When Al5Ba2GeSr3 (space group P-6m2) is calculated with DFT (r2SCAN), the electric field gradient Vzz at Ba is -1.92 ×10²¹ V/m², the (Vxx − Vyy)/Vzz at the Ba site is 0.00, the modulus of the barium nuclear quadrupole coupling e²Qq/h is 10.9 MHz, the Ba NQR frequency ν_NQR (highest line) is 5.47 MHz, the electric field gradient Vzz at Ge is 2.08 ×10²¹ V/m² and the (Vxx − Vyy)/Vzz at the Ge site is 0.00.
When Ga6RhSr (space group P4/mmm) is calculated with DFT (r2SCAN), the electric field gradient Vzz at Sr is 3.37 ×10²¹ V/m², the (Vxx − Vyy)/Vzz at the Sr site is 0.00, the modulus of the strontium nuclear quadrupole coupling e²Qq/h is 24.8 MHz and the Sr NQR frequency ν_NQR (highest line) is 4.14 MHz.
When La6In2Ge (space group P-62m) is calculated with DFT (r2SCAN), the electric field gradient Vzz at In is 6.01 ×10²¹ V/m², the (Vxx − Vyy)/Vzz at the In site is 0.00, the modulus of the indium nuclear quadrupole coupling e²Qq/h is 112 MHz, the In NQR frequency ν_NQR (highest line) is 18.7 MHz, the electric field gradient Vzz at Ge is -3.32 ×10²¹ V/m² and the (Vxx − Vyy)/Vzz at the Ge site is 0.00.
When Sr2CaPt (space group Pnma) is calculated with DFT (r2SCAN), the electric field gradient Vzz at Sr is 3.58 ×10²¹ V/m², the (Vxx − Vyy)/Vzz at the Sr site is 0.65, the modulus of the strontium nuclear quadrupole coupling e²Qq/h is 26.4 MHz, the Sr NQR frequency ν_NQR (highest line) is 4.25 MHz, the electric field gradient Vzz at Ca is -3.66 ×10²¹ V/m² and the (Vxx − Vyy)/Vzz at the Ca site is 0.27.
When RbGaH3 (space group Imm2) is calculated with DFT (r2SCAN), the electric field gradient Vzz at Rb is 2.58 ×10²¹ V/m², the (Vxx − Vyy)/Vzz at the Rb site is 0.03, the modulus of the rubidium nuclear quadrupole coupling e²Qq/h is 8.34 MHz, the Rb NQR frequency ν_NQR (highest line) is 4.17 MHz, the electric field gradient Vzz at Ga is -4.48 ×10²¹ V/m² and the (Vxx − Vyy)/Vzz at the Ga site is 0.05.
We ran DFT (r2SCAN) on La3Al2Si2 (space group Immm) and found that its electric field gradient Vzz at Al is 0.61 ×10²¹ V/m², its (Vxx − Vyy)/Vzz at the Al site is 0.53, its modulus of the aluminum nuclear quadrupole coupling e²Qq/h is 2.16 MHz, its Al NQR frequency ν_NQR (highest line) is 0.618 MHz, its electric field gradient Vzz at Si is -0.99 ×10²¹ V/m² and its (Vxx − Vyy)/Vzz at the Si site is 0.23.
We ran r2SCAN+rVV10 on Bi3S6Sb (space group P21/m) and found that its electric field gradient Vzz at Sb is -19.2 ×10²¹ V/m², its (Vxx − Vyy)/Vzz at the Sb site is 0.19, its modulus of the antimony nuclear quadrupole coupling e²Qq/h is 252 MHz and its Sb NQR frequency ν_NQR (highest line) is 75.0 MHz.
When Br3I4Nb3Se (space group P3m1) is calculated with r2SCAN+rVV10, the electric field gradient Vzz at Br is -12.5 ×10²¹ V/m², the (Vxx − Vyy)/Vzz at the Br site is 0.47, the modulus of the bromine nuclear quadrupole coupling e²Qq/h is 93.6 MHz and the Br NQR frequency ν_NQR (highest line) is 48.5 MHz.